With r2SCAN, we obtain for SiN$_{2}$ in Pa-3, cubic a density of states effective mass for electrons of 3.0 m_0, a CB effective density of states at 300 K of 1.3e+20 cm^-3, a CB1–CB2 separation of 0.61 eV, a m$_{h}$* of 0.74 m_0, a density-of-states mass m$_{d}$* for holes of 4.0 m_0 and an effective valence band density of states (300 K) of 2e+20 cm^-3.
Calculations on Be$_{2}$CdSe$_{3}$ in Fdd2, orthorhombic with r2SCAN yield an atomic volume of 20.5 Å3/atom.
Calculations on U2O2Te in I4/mmm with HSE06 yield a theoretical E$_{gap}$ of 0.59 eV.
Calculations on K3VO4 in I-42m (+1% biaxial strain in the (001) plane) with r2SCAN yield a minimum optical phonon frequency ω$_{min}$ at the Γ point (imaginary modes negative) of 57.78 1/cm, a mean high-frequency relative permittivity of 2.476, a polarization-averaged long-wavelength refractive index of 1.574 and a birefringence (n$_{e}$ − n$_{o}$) of -0.004.
With r2SCAN, we obtain for LaMg2P2 in P-3m1 an Im ε$_{inter}$ at ħω = 0.5 eV of 0.75, an Im ε$_{inter}$ at ħω = 0.75 eV of 2.5, an Im ε$_{inter}$ at ħω = 1 eV of 4.3, an Im ε$_{inter}$ at ħω = 1.25 eV of 7.3, an Im ε$_{inter}$ at ħω = 1.5 eV of 3.0 and an Im ε$_{inter}$ at ħω = 2 eV of 2.4.
With r2SCAN shifted to the HSE06 gap, we obtain for Cu$_{2}$AsPO$_{7}$ in Cm, monoclinic a static refractive index n(0) of 1.80, an electronic dielectric constant of 3.24, an index of refraction n for 589 nm light of 1.84, a birefringence in the long-wavelength limit of 0.173, a refractive-index anisotropy at 589 nm of 0.198 and an Abbe number of 30.
Calculations on NpNaKSe$_{3}$ in P2$_{1}$/m, monoclinic with r2SCAN+rVV10 yield a formation energy from the elements of -1.55 eV/atom.
With r2SCAN, we obtain for Hf2Rh2In in P4/mbm an average QTAIM charge of Hf of 1.64 e, an average QTAIM charge of Rh of -1.56 e and an average QTAIM charge of In of -0.16 e.
Calculations on AlFeCo$_{2}$ in Fm-3m, cubic with r2SCAN yield a one-dimensional r.m.s. amplitude of vibration of cobalt atoms at 0 K of 0.037 Å, a one-dimensional r.m.s. amplitude of vibration of iron atoms at 0 K of 0.037 Å and a one-dimensional r.m.s. amplitude of vibration of aluminum atoms at 0 K of 0.046 Å.
Calculations on Ca2Ga2Sn2O9 in Pbcn with r2SCAN shifted to the HSE06 gap yield an index of refraction for a-polarized light (589 nm) of 1.86, an index of refraction for b-polarized light (589 nm) of 1.89 and a c-axis refractive index at 589 nm of 1.87.
Calculations on FeLa$_{6}$Ge$_{2}$S$_{14}$ in P3, trigonal with r2SCAN (remark: without LO-TO splitting) yield a top zone-centre optical mode of 425 1/cm.
With r2SCAN, we obtain for Cu$_{3}$OF$_{5}$ in P2$_{1}$, monoclinic an electric field gradient (EFG) V$_{zz}$ at oxygen nuclei of -16.3 ×10²¹ V/m², an O-site field-gradient asymmetry parameter of 0.34, an O NQCC (absolute value) of 10.1 MHz and a highest O NQR frequency of 2.96 MHz.